formula  symmetry  theory  remark  result
rhombohedral Tl<sub>2</sub>ScInS<sub>4</sub> (thallium scandium indium sulfide)  R-3m  r2SCAN+rVV10  -  volume of the conventional unit cell (hexagonal axes, 24 atoms) 560.2 Å³
trigonal In<sub>2</sub>Al<sub>2</sub>PAs<sub>3</sub>  P3m1  rev-vdW-DF2  -  cell volume (8 atoms) 202.4 Å³
orthorhombic BeGePAs  I2<sub>1</sub>2<sub>1</sub>2<sub>1</sub>  HSE03  -  unit cell volume (Z = 4) 297.1 Å³
monoclinic C<sub>4</sub>H<sub>9</sub>Cl<sub>2</sub>F<sub>3</sub>O<sub>3</sub>PSeSb  P2<sub>1</sub>/c  rVV10  -  cell volume V 1345 Å³; number of atoms in the cell 96; volume per atom 14.01 Å³
orthorhombic LaMgCo intermetallic  Cmcm  DFT-r2SCAN  -  unit-cell volume (Z = 4) 292.7 Å³; volume per atom 24.39 Å³
tetragonal HfZr<sub>3</sub>S<sub>8</sub> (hafnium zirconium sulfide)  P-4m2  MACE-MPA-0+D3(BJ) (machine-learned potential)  -  volume of the conventional unit cell 243.0 Å³; number of formula units Z 1
hexagonal W<sub>6</sub>ZnSiSe<sub>6</sub>  P-6  PET-OMAD-S (machine-learned potential)  -  unit cell volume (Z = 1) 257.3 Å³
Tb9CoNi4Ge8  Immm  DFT-PBE  -  unit-cell volume 873.0 Å³; number of atoms in the cell 44
monoclinic SbBr<sub>2</sub>F  P2<sub>1</sub>  r2SCAN+D4  -  unit cell volume 228.6 Å³; number of formula units Z 2
Sr2PtAl  Amm2  DFT-HSE06  -  volume of the conventional unit cell (8 atoms) 242.5 Å³
Mn2Ni2PdCu  I4/mmm  DFT-PBEsol  -  volume of the conventional unit cell 294.4 Å³; number of formula units Z 4; volume per atom 12.27 Å³
Al2SbAs  P3m1  PET-MAD-S 1.6 (machine-learned potential)  -  cell volume V 104.8 Å³; number of atoms in the cell 4
orthorhombic RbKS (rubidium potassium sulfide)  Pnma  DFT-PBEsol  -  unit cell volume 378.1 Å³; number of formula units Z 4
NbN  Fm-3m  DFT-r2SCAN  -  volume of the conventional unit cell (Z = 4) 85.84 Å³
triclinic ordered Al<sub>1.25</sub>Ga<sub>0.75</sub>O<sub>3</sub>  P1  optB88-vdW  -  cell volume 178.3 Å³; number of atoms in the cell 20; volume per atom 8.917 Å³
tetragonal Zr<sub>2</sub>PtAu intermetallic  P4/mmm  PET-MAD-S 1.6 (machine-learned potential)  doubtful: it relaxed to a cell whose proportions differ from the given one's by over 8%  unit cell volume 76.88 Å³; number of atoms in the cell 4